Calculated properties

Within r²SCAN, Hf<sub>4</sub>Fe<sub>2</sub>PdPtSb<sub>4</sub> [I-4] is found to have a unit cell volume of 475.0 Å³, a number of atoms in the cell of 24 and a volume per atom of 19.79 Å³. Within optB86b-vdW, ZnSb<sub>2</sub>F<sub>8</sub> [C2/m] is found to have a unit cell volume (Z = 2) of 320.5 Å³. Bi2MnSnS6 [P42/nnm] was studied in r2SCAN+rVV10, where its unit cell volume equals 514.8 Å³, its number of formula units Z equals 2 and its volume per atom equals 25.74 Å³. CsTbTeCl<sub>2</sub> [Pnma] was studied in r2SCAN+rVV10, where its unit cell volume (Z = 4) equals 679.4 Å³ and its volume per atom equals 33.97 Å³. Within r2SCAN+U, LiNiPt<sub>2</sub>O<sub>6</sub> [C2/m] is found to have a unit cell volume (20 atoms) of 230.6 Å³. Rb<sub>3</sub>TaSe<sub>3</sub>Te [Cmc2<sub>1</sub>] was studied in r²SCAN, where its unit cell volume equals 1230 Å³ and its number of atoms in the cell equals 32. Within r2SCAN+U, BiMg<sub>30</sub>CoO<sub>32</sub> [P4/mmm] is found to have a unit cell volume (Z = 1) of 616.3 Å³. Within r2SCAN+rVV10, K2Pu2VS6 [C2/m] is found to have a unit cell volume of 572.0 Å³ and a number of atoms in the cell of 22. TiSnSe<sub>4</sub> [P2/m] was studied in LDA, where its unit cell volume (Z = 1) equals 135.3 Å³. Sc<sub>2</sub>NiPtP<sub>2</sub> [P2<sub>1</sub>/m] was studied in r²SCAN, where its unit cell volume (Z = 2) equals 177.7 Å³. Within r2SCAN+rVV10, C<sub>19</sub>H<sub>16</sub>BrOP [P2<sub>1</sub>] is found to have a unit cell volume (76 atoms) of 815.5 Å³. Within r2SCAN+U, Lu<sub>3</sub>BiMo<sub>2</sub>O<sub>12</sub> [P-1] is found to have a unit cell volume of 455.8 Å³, a number of atoms in the cell of 36 and a volume per atom of 12.66 Å³. Ni<sub>2</sub>AgSn [Fm-3m] was studied in GGA-PBE, where its unit cell volume equals 236.2 Å³, its number of formula units Z equals 4 and its volume per atom equals 14.76 Å³. Within PET-OMat-S (machine-learned potential), Co<sub>4</sub>Ga<sub>3</sub>Ge [P4/mmm] is found to have a unit cell volume (8 atoms) of 96.81 Å³. LuRu3B2 [P6/mmm] was studied in HSE, where its unit cell volume equals 76.36 Å³, its number of formula units Z equals 1 and its volume per atom equals 12.73 Å³. Within r2SCAN+SOC, CuAuSn [I4/mmm] is found to have a unit cell volume of 215.7 Å³ and a number of atoms in the cell of 12. Within MACE-MPA-0 (machine-learned potential), Zr<sub>2</sub>NiPb [P2<sub>1</sub>/m] (remark: doubtful: it relaxed to a cell whose proportions differ from the given one's by over 8%) is found to have a unit cell volume (8 atoms) of 165.2 Å³. MgMnO<sub>2</sub> [I4<sub>1</sub>/amd] was studied in r2SCAN+U, where its unit cell volume equals 162.9 Å³, its number of atoms in the cell equals 16 and its volume per atom equals 10.18 Å³. SnZrSe4 [I-4] was studied in LDA, where its unit cell volume (Z = 2) equals 339.5 Å³. ScSeBr [Pmmn] was studied in r2SCAN+rVV10, where its unit cell volume (6 atoms) equals 160.1 Å³. Sb<sub>2</sub>AsS<sub>2</sub> [C2/m] was studied in r2SCAN+rVV10, where its unit cell volume (Z = 4) equals 491.2 Å³. ordered Ba0.5Sr0.5PO3 [Cm] was studied in MACE-MPA-0 (machine-learned potential), where its unit cell volume equals 341.1 Å³ and its number of atoms in the cell equals 20. Sc7N [Cmc21] was studied in r²SCAN, where its unit cell volume equals 693.1 Å³, its number of formula units Z equals 4 and its volume per atom equals 21.66 Å³. Within r²SCAN, Li4Y3US8 (lithium yttrium uranium sulfide) [R-3m] is found to have a unit cell volume (hexagonal axes, Z = 3) of 994.6 Å³. Ir<sub>2</sub>Cu [P-3m1] was studied in r²SCAN, where its unit cell volume equals 40.47 Å³, its number of atoms in the cell equals 3 and its volume per atom equals 13.49 Å³. Within PET-OMat-S (machine-learned potential), CoB2 [Pmmn] is found to have a unit cell volume (Z = 2) of 46.35 Å³. ScAuSnS<sub>2</sub>Se [Cmcm] was studied in PET-MAD-S 1.6 (machine-learned potential), where its unit cell volume (24 atoms) equals 555.2 Å³. Hf<sub>5</sub>C<sub>4</sub>O [Immm] was studied in SevenNet-0 (machine-learned potential), where its unit cell volume (Z = 2) equals 248.1 Å³ and its volume per atom equals 12.41 Å³. InGaSSe [R3m] was studied in LDA, where its unit cell volume (hexagonal axes) equals 286.9 Å³ and its number of formula units Z equals 3. rhombohedral SrUO<sub>4</sub> was studied in rMS-RPBEl, where its unit cell volume (hexagonal axes, Z = 3) equals 252.8 Å³. VPtSe3Te [Cm] was studied in r2SCAN+D3(BJ), where its unit cell volume equals 265.9 Å³ and its number of formula units Z equals 2. Ta<sub>3</sub>N<sub>2</sub> [R-3c] was studied in r²SCAN, where its unit cell volume (hexagonal axes, Z = 6) equals 368.1 Å³.